Calculated properties

[r2SCAN+rVV10] Ca1 Se8 Y6 (No. 225) (remark: metallic, and in good metals electrons carry most of the heat): bulk over shear modulus = 1.66, longitudinal sound speed = 5.01 km/s, transverse sound speed = 2.90 km/s, mean sound speed = 3.22 km/s, Debye temperature = 327 K, minimum lattice thermal conductivity = 0.70 W/(m K)
[DFT-r2SCAN] Ge1 O4 Sn1 (No. 119): volume = 12.0 Å³/atom
[DFT-PBEsol] Sr3AlIn2 (P4/mmm) (remark: without LO-TO splitting): highest zone-center phonon frequency = 184 cm-1
[r2SCAN+rVV10] Mo2MnIr9 (R-3m): computed band gap = 0.00 eV
[DFT-r2SCAN] Ag1 In4 Ni1 (No. 123), at a pressure of 3 GPa: change in volume = -3.640 %
[DFT-r2SCAN] Cd2 Mg1 S3 (No. 36), 300 K: frequency below which heat is carried (50%) = 33 cm-1, frequency below which heat is carried (90%) = 62 cm-1
[DFT-r2SCAN] NbFeSb (F-43m): lattice thermal conductivity in its best direction at 300 K by the Boltzmann equation in r2SCAN = 30.50 W/(m K)
[DFT (LDA)] Cu1 Ni4 Se8(001) (No. 216), 14.8 Å thick: work function = 5.34 eV
[DFT-r2SCAN] Ni2 Pd1 Sc6 (No. 71): density = 4.73 g/cm³, energy above competing phases = 21 meV/atom, cohesive energy = 4.60 eV/atom, states at Fermi level = 0.88 per eV per atom
[r2SCAN+rVV10] Ge1 Se3 Si1 (No. 12): mean phonon frequency (Ge) = 134 cm-1, mean phonon frequency (Si) = 353 cm-1, mean phonon frequency (Se) = 142 cm-1
[DFT-r2SCAN] ThSi2-type GdSi₂: bulk modulus = 89 GPa
[DFT-r2SCAN] Ba1 O3 Sn2 (No. 52): formation energy = -1.95 eV/atom
[r2SCAN+U] Cu1 O6 Pd1 Rh2 (No. 65): states at the Fermi level per eV per atom of its element (Cu 3d) = 0.030, states at the Fermi level per eV per atom of its element (Pd 4d) = 0.26, states at the Fermi level per eV per atom of its element (Rh 4d) = 0.59, states at the Fermi level per eV per atom of its element (O 2p) = 0.18
[DFT-r2SCAN] As2 Ca1 O6 (No. 162): hole mass (in the ab plane) = 8.3 m_e, hole mass (along c) = 3.8 m_e
[r2SCAN with HSE06 band edges] Ba2 O4 Ti1 (No. 14), H interstitial, at the defect's most favorable μ limit: formation energy with Fermi level at valence band top (charge +1) = -2.17 eV, formation energy with Fermi level at valence band top (charge -1) = 5.45 eV
[DFT-r2SCAN] Ti3CrRh2 (Cmmm): absorption of a small sphere in water (400 to 700 nm) = 12 μm²/μm³, absorption of a small sphere in water (700 to 1350 nm) = 3.0 μm²/μm³